DFT results

[r2SCAN] Rh2Ir3Pt2 (Cmmm, orthorhombic): states at Fermi level with spin-orbit coupling = 1.14 per eV per atom, cohesive energy with spin-orbit coupling = 5.67 eV/atom
[rVV10] Au2BrI (P-421m), -0.5% uniaxial strain along [110]: energy relative to the unstrained cell = 0.046 meV/atom, uniaxial stress, positive in tension = -0.097 GPa
[r2SCAN] Na4MnPu3S8 (R-3m): field gradient Vzz (Mn) = 0.52 ×10²¹ V/m², field gradient's asymmetry (Mn) = 0.00, quadrupole coupling size (Mn) = 4.13 MHz, highest NQR line (Mn) = 1.24 MHz
[r2SCAN] (111)-oriented beta-K2SO4-type Rb2MoO4 surface (remark: perhaps lowered by a distortion): surface energy = 0.28 J/m²
[r2SCAN+rVV10] La6Au2NS (P21/c, monoclinic): net spin moment (with spin-orbit coupling) = 0.70 μB per formula unit
[r2SCAN+rVV10] amorphous Ti38Ge33Ta29 oxide (remark: a learned potential made the glass; this method failed its lab check; its conductivities tend to be low): Allen-Feldman thermal conductivity (600 K) = 0.856 W/(m K)
[r2SCAN+rVV10] CuIrTe4 (C2/m): plasma frequency = 3.83 eV, rms Fermi velocity = 5.97 ×10⁵ m/s, resistivity times mean free path = 21.9 ×10⁻¹⁶ Ω m², lowest plasma frequency = 2.47 eV, highest plasma frequency = 4.52 eV, resistivity times mean free path along best axis = 17.0 ×10⁻¹⁶ Ω m²
[r2SCAN + spin-orbit coupling] ilmenite-type AgSbO3 (remark: The undoped crystal's own electrons and holes change the coefficient by 10 μV/K or more up to 10¹⁹ per cm³ at 600 K and up to 10²⁰ at 900 K, and the second set's often at heavier doping and lower temperature too. Those values, of which some even have their sign reversed, hang on the gap, and on giving electrons and holes the same relaxation time. r2SCAN usually makes a gap too narrow. HSE06 gives these bands a gap of 1.79 eV): undoped conductivity over relaxation time (600 K) = 0.035 ×10¹⁸ per Ω m s, undoped conductivity over relaxation time (900 K) = 0.45 ×10¹⁸ per Ω m s
[r2SCAN] MgZnF4 (Pnc2, orthorhombic): shear modulus = 43.5 GPa, Young's modulus = 115 GPa, Poisson ratio = 0.32, density = 4.16 g/cm³, hydrostatic bulk modulus = 106 GPa, universal anisotropy index = 0.44
[r2SCAN] SD-Li2PO2N: field gradient Vzz (Li) = -0.051 ×10²¹ V/m², field gradient's asymmetry (Li) = 1, quadrupole coupling size (Li) = 0.049 MHz, highest NQR line (Li) = 0.028 MHz, field gradient Vzz (P) = -0.65 ×10²¹ V/m², field gradient's asymmetry (P) = 0.39
[HSE06] SmFe3(BO3)4 (R32), (11-23) surface, ending in half a plane of O over half a plane of Fe, B, 2 O, half a plane of O, O, half a plane of B, Fe, 2 O, 2 O, B (out of BO) and 2 Fe, from the bulk band edges (remark: 4f levels left out): surface electron affinity = 4.15 eV
[r2SCAN+D3(BJ)] 2H-NbS2 (P63/mmc, hexagonal), +2.4% equibiaxial strain in (0001), other strain components zero: mean distance to the nearest neighbour = 2.494 Å, shortest distance from Nb to its first shell of neighbours = 2.494 Å, longest distance from Nb to its first shell of neighbours = 2.494 Å
[r2SCAN] K3Ca3IO8 (R-3m, rhombohedral): electron density of states mass = 0.56 m_e, effective density of conduction states at 300 K = 1.1e+19 per cm³, distance to the next conduction band = 3.35 eV, hole mass = 2.4 m_e, hole density of states mass = 3.9 m_e, effective density of valence states at 300 K = 2e+20 per cm³
[r2SCAN+rVV10] Y6Sn2TeSe3 (C2/m, monoclinic): nearest neighbours (Y–Se) = 2.90 Å, nearest neighbours (Y–Sn) = 2.97 Å, nearest neighbours (Y–Te) = 3.08 Å
[PBEsol] BiScS3 (P21/m, monoclinic): lowest optical phonon at the zone centre (negative if imaginary) = 43.34 cm⁻¹, mean electronic relative permittivity = 9.009, long-wavelength refractive index (mean over directions) = 3.002
[r2SCAN] Sc2Ag4Zn5 (Fmmm, orthorhombic): mean Bader charge (Sc) = 1.58 e, mean Bader charge (Ag) = -0.66 e, mean Bader charge (Zn) = -0.10 e
[rVV10] C14H4S12 (P-1, triclinic): computed band gap = 0.97 eV
[r2SCAN] Ca2Rh2GaSn3 (Cm): formation energy = -0.69 eV per atom
[r2SCAN shifted to the HSE06 gap] SrTiV2O8 (P-3m1, trigonal): refractive index at 589 nm (across c) = 2.13, refractive index at 589 nm (along c) = 2.18
[r2SCAN] SrNi5Sn3 (Cmcm, orthorhombic): states at the Fermi level per eV per atom of its element (Sr 4d) = 0.32, states at the Fermi level per eV per atom of its element (Ni 3d) = 0.60, states at the Fermi level per eV per atom of its element (Sn 5s) = 0.043, states at the Fermi level per eV per atom of its element (Sn 5p) = 0.42
[r2SCAN+rVV10] Fm-3m TaN(100) on P42/mnm MgTa2O6(100) (remark: this method failed a lab check: work of separation): work of separation = 2.02 J/m²
[r2SCAN] AgCrTiS4 (P2/m, monoclinic): field gradient Vzz (Cr) = 1.03 ×10²¹ V/m², field gradient's asymmetry (Cr) = 0.31, quadrupole coupling size (Cr) = 3.73 MHz, highest NQR line (Cr) = 1.90 MHz, field gradient Vzz (Ti) = 1.15 ×10²¹ V/m², field gradient's asymmetry (Ti) = 0.91
[SevenNet-l3i5 (machine-learned potential)] Hf8Ni4As3P (Cm, monoclinic): volume = 17.1 Å³ per atom
[r2SCAN] Ti2RhAl5 (Cmmm, orthorhombic): resistivity at 300 K = 22.3 μΩ cm